* Cu₂SiO₃ [Imm2]: r²SCAN 3d-projected electron count per Cu site in the occupied bands 9.7, centroid of the occupied Cu 3d PDOS (E_VBM = 0) -1.42 eV, 3p-projected electron count per Si site in the occupied bands 0.9, centroid of the occupied Si 3p PDOS (E_VBM = 0) -7.23 eV, 2p-projected electron count per O site in the occupied bands 5.2, centroid of the occupied O 2p PDOS (E_VBM = 0) -5.75 eV
* LiIn2CrF6 [Fm-3m]: r²SCAN+U θCW -1.3 K
* Ti4Co8Ga3Ge [R-3m]: r²SCAN Ti 3d projected DOS at the Fermi level (states/eV per Ti atom) 0.33, Co 3d projected DOS at the Fermi level (states/eV per Co atom) 0.33, Ga 4s projected DOS at the Fermi level (states/eV per Ga atom) 0.013, Ga 4p projected DOS at the Fermi level (states/eV per Ga atom) 0.20, Ge 4s projected DOS at the Fermi level (states/eV per Ge atom) 0.011, Ge 4p projected DOS at the Fermi level (states/eV per Ge atom) 0.15
* Ba2InO3F [P4/nmm]: r²SCAN convex hull distance ΔE_hull 0.0 meV atom⁻¹, cohesive energy 5.08 eV atom⁻¹, crystallographic density Dx 6.24 g cm⁻³
* Mg₅CaSe₆ [C2/m], T/K = 300: r²SCAN cubic anharmonic force as a percentage of the harmonic force at classical thermal displacements 20, four-phonon scattering as a percentage of all scattering of heat-carrying phonons 12
* ordered AgInTe₁.₅Se₀.₅ [C2]: HSE06 computed Eg^dir 0.92 eV
* La3Cu2Zn9 [Immm]: r²SCAN unscreened Drude ħω_p 3.16 eV, minimum unscreened plasma energy over polarizations 2.80 eV, lowest bulk plasmon energy 12.64 eV, −Re(ε)/Im(ε) at a wavelength of 633 nm 0.44, solar absorptance of an opaque sample 33 %, visible light transmittance of a 10 nm film 23 %
* Bi₂Ca₂Se₅ [P-3m1], holes in the valence band: r²SCAN with spin–orbit coupling (remark: The undoped crystal's own electrons and holes change the coefficient by 10 μV/K or more up to 10¹⁸ per cm³ at 600 K and up to 10¹⁹ at 900 K, and the second set's often at heavier doping and lower temperature too. Those values, of which some even have their sign reversed, hang on the gap, and on giving electrons and holes the same relaxation time. r2SCAN usually makes a gap too narrow. HSE06 gives these bands a gap of 0.72 eV) Seebeck coefficient at 900 K and a carrier concentration of 1e+19 cm⁻³ 308 μV/K, Seebeck coefficient at 900 K and a carrier concentration of 1e+20 cm⁻³ 175 μV/K, Seebeck coefficient at 900 K and a carrier concentration of 1e+21 cm⁻³ 87 μV/K
* HoBiI6 [C2]: r²SCAN+rVV10 dNN(Ho–I) 3.01 Å, dNN(Bi–I) 3.08 Å
* ZrBi₂CaO₆ [R3]: r²SCAN spontaneous electric polarisation (Ps) 108 μC/cm2, upper limit of the energy barrier to polarisation reversal 162 meV atom⁻¹, upper bound to the double-well depth of the polar distortion 27.3 meV atom⁻¹, intrinsic coercive field Ec (upper bound) 59.0 MV/cm, nonpolar reference energy per atom above the polar state 27.3 meV atom⁻¹
* ZnRh₄Hf₃ [P4/mmm]: r²SCAN unscreened Drude ħω_p 4.73 eV, minimum unscreened plasma energy over polarizations 3.13 eV, lowest bulk plasmon energy 13.01 eV, solar absorptance of an opaque sample 47 %, visible light transmittance of a 10 nm film 39 %, width of the hyperbolic region 0.00 eV
* NbMn [Pm-3m]: PET-OMAD-S (machine-learned potential) (remark: without LO-TO splitting) highest optical phonon frequency at Γ 217 cm-1